Computed values

Cs<sub>2</sub>AuI [No. 225], (110) facet | r2SCAN | valence band maximum below the vacuum level 4.63 eV
Cs3NaMo2O8 [P-3m1], (11-20) surface, ending in 2 O over Cs3NaMo2O4, from the bulk band edges | r2SCAN | valence band maximum below the vacuum level 6.96 eV
NaGdO<sub>2</sub> [No. 141], (001) facet, outermost layer O, subsurface NaGd, from the bulk band edges | r2SCAN | valence band maximum below the vacuum level 4.55 eV
Na<sub>14</sub>Mn<sub>2</sub>O<sub>9</sub> [No. 147], (10-10) facet, outermost layer Na<sub>2</sub>O, subsurface Na<sub>2</sub>O and Na<sub>2</sub>O, from the bulk band edges | r2SCAN+U | valence band maximum below the vacuum level 2.51 eV
Ag5SbS4 [Cmc21], (110) surface, ending in half a plane of Ag over half a plane of S, half a plane of S, half a plane of Ag and Ag, from the bulk band edges | r2SCAN | valence band maximum below the vacuum level 5.74 eV
C<sub>8</sub>H<sub>10</sub>Cl<sub>2</sub>MnN<sub>4</sub>O<sub>2</sub> [No. 15], (110) facet, outermost layer Cl, subsurface a half-occupied layer of H and H, from the bulk band edges | HSE06 | valence band maximum below the vacuum level 6.58 eV
Al<sub>2</sub>Ge<sub>2</sub>O<sub>7</sub> [No. 15], (110) facet, outermost layer a half-occupied layer of Ge<sub>2</sub>O<sub>2</sub>, subsurface O, from the bulk band edges | r2SCAN | valence band maximum below the vacuum level 7.89 eV
Be<sub>2</sub>Si<sub>5</sub>N<sub>8</sub> [No. 31], (010) facet | r2SCAN | valence band maximum below the vacuum level 5.96 eV